Simulation summary

1. trigonal Fe2Sr3TeO9 (P-3m1, No. 164): r2SCAN+U Pugh's ratio B/G 1.93, longitudinal sound velocity vL 6.66 km s⁻¹, vt 3.69 km s⁻¹, average elastic wave velocity vm 4.11 km s⁻¹, Debye temp. 528 K, κph,min 1.5 W/mK
2. tetragonal ZnMgLa2 (P4/mmm, No. 123): r2SCAN volume 29 Å³ per atom
3. tetragonal BeZn4S5 (I-4m2, No. 119): r2SCAN heat capacity per unit mass at 300 K 0.510 J/(g K)
4. tetragonal Sn2CoMnTh (P4/nmm, No. 129), (110) surface plane: r2SCAN work function 4.1 eV
5. ScCu3Si2 (Immm): r2SCAN scandium electric field gradient (Vzz) -2.16 ×10²¹ V/m², η of the EFG at Sc 0.43, absolute value of the nuclear quadrupole coupling constant of scandium 11.5 MHz, highest NQR transition frequency for Sc 2.42 MHz
6. orthorhombic Li5AlO4 (pentalithium aluminate) (Pmmn, No. 59): r2SCAN average self-force constant of Li 87 N/m, average self-force constant of Al 489 N/m, average self-force constant of O 215 N/m
7. orthorhombic MoGe2 (molybdenum digermanide) (Pnma, No. 62), negative charge carriers (e⁻): r2SCAN with spin–orbit coupling (remark: The undoped crystal's own electrons and holes change the coefficient by 10 μV/K or more up to 10²⁰ per cm³ at 300 K, up to 10²⁰ at 600 K and up to 10²¹ at 900 K, and the second set's often at heavier doping and lower temperature too. Those values, of which some even have their sign reversed, hang on the overlap, and on giving electrons and holes the same relaxation time) Seebeck coefficient at 600 K and a carrier concentration of 1e+18 cm⁻³ 1 uV/K, Seebeck coefficient at 600 K and a carrier concentration of 1e+21 cm⁻³ -44 uV/K
8. triclinic Ir7RhCr4 (P-1, No. 2): r2SCAN net spin moment with SOC 0.83 μB per formula unit